First-principles data

r²SCAN+D4 predicts that α-ZrNCl (space group Pmmn) has a net moment of 0.00 μB per formula unit. DFT-PBEsol predicts that CrMnAs2 (space group Pnnm) has a net moment of 4.70 μB per formula unit. DFT-r2SCAN predicts that HgCaSb2 (space group P4/nmm, tetragonal) has a net moment of 0.00 μB per formula unit. DFT-r2SCAN gives Pd2MgY (space group Fm-3m, cubic) a net moment of 0.00 μB per formula unit. DFT-HSE06 predicts that Ni16Mg15CuO32 (space group I4/mmm, tetragonal) (remark: the magnetic order is undecided) has a net moment of 1.00 μB per formula unit. r²SCAN+rVV10 gives Ni2La2SrB2ON2 (space group I4/mmm, tetragonal) (remark: the magnetic order is undecided) a net moment of 0.59 μB per formula unit. DFT-r2SCAN predicts that VNaTeO6 (space group P2_1, monoclinic) has a net moment of 0.00 μB per formula unit. DFT-PBEsol predicts that TlTiWO5F (space group Ima2) has a net moment of 0.00 μB per formula unit.